Within r2SCAN with HSE06 band edges, Si substituting for Sb (Si_Sb) in rhombohedral LiSbF6 (space group R-3) is found to have a ZPL position for electron capture by a center of charge 0 of 3.49 eV, a relaxation energy for electron capture in charge state 0 of 2.70 eV, a mean phonon energy Eph for capture of an electron by the 0 charge state of 64 meV, a Huang–Rhys factor (lower bound) for electron capture in the 0 charge state of 42.0 and a classical electron capture barrier ΔEb (initial charge 0) of 0.06 eV.
Within hybrid DFT (HSE06), Co substituting for La (Co_La) in hexagonal La2O3 is found to have a ZPL position for electron capture by a center of charge 0 of 3.25 eV, a relaxation energy for electron capture in charge state 0 of 1.23 eV, a mean phonon energy Eph for capture of an electron by the 0 charge state of 69 meV, a Huang–Rhys factor (lower bound) for electron capture in the 0 charge state of 17.7, a classical electron capture barrier ΔEb (initial charge 0) of 0.84 eV and an Eem (radiative e⁻ capture, initial charge 0) of 2.03 eV.
Ni substituting for Sc (Ni_Sc) in hexagonal Sc2O2S (space group P6_3/mmc) was studied in r2SCAN with HSE06 band edges, where its ZPL for capture of a valence-band hole (initial charge state -2) equals 2.69 eV, its ⟨ħω⟩ (h⁺ capture, initial q = -2) equals 38 meV and its PL peak position for radiative hole capture by the -2 charge state equals 1.87 eV.
Si substituting for N (Si_N) in h-BN was studied in DD-RSH-CAM, where its ZPL position for electron capture by a center of charge 0 equals 3.08 eV, its relaxation energy for electron capture in charge state 0 equals 0.67 eV, its Eem (radiative e⁻ capture, initial charge 0) equals 2.41 eV and its emission FWHM at 300 K for electron capture in charge state 0 equals 0.62 eV.
Interstitial vanadium in sulvanite-type Cu3VSe4 was studied in r2SCAN with HSE06 band edges (remark: further charges may be stable), where its ZPL position for electron capture by a center of charge +2 equals 1.21 eV, its relaxation energy for electron capture in charge state +2 equals 0.15 eV, its mean phonon energy Eph for capture of an electron by the +2 charge state equals 24 meV, its Huang–Rhys factor (lower bound) for electron capture in the +2 charge state equals 6.3, its classical electron capture barrier ΔEb (initial charge +2) equals 1.87 eV and its Eem (radiative e⁻ capture, initial charge +2) equals 1.06 eV.
Within r2SCAN with HSE06 band edges, Li on Mg's site in Mg2Mo3O8 (space group P63mc) (site 2b at 1/3 2/3 0) (remark: further charges may be stable) is found to have a ZPL position for electron capture by a center of charge 0 of 1.92 eV, a relaxation energy for electron capture in charge state 0 of 0.69 eV, a mean phonon energy Eph for capture of an electron by the 0 charge state of 66 meV, a Huang–Rhys factor (lower bound) for electron capture in the 0 charge state of 10.5, a classical electron capture barrier ΔEb (initial charge 0) of 0.55 eV and an Eem (radiative e⁻ capture, initial charge 0) of 1.23 eV.
Within r2SCAN with HSE06 band edges, the Cu vacancy (V_Cu) in tetragonal copper magnesium indium sulfide (CuMg2InS4) (space group I-42m) (remark: further charges may be stable) is found to have a ZPL position for electron capture by a center of charge 0 of 1.96 eV, a relaxation energy for electron capture in charge state 0 of 0.11 eV, an Eem (radiative e⁻ capture, initial charge 0) of 1.85 eV and an emission FWHM at 300 K for electron capture in charge state 0 of 0.18 eV.
Within r2SCAN+rVV10 with HSE06 band edges, F substituting for S (F_S) in orthorhombic BaTeS3 (space group Pnma) (site 8d at 0.12 0.51 0.84) is found to have a ZPL for capture of a valence-band hole (initial charge state 0) of 1.41 eV and a structural relaxation energy after a defect of charge 0 captures a hole of 1.33 eV.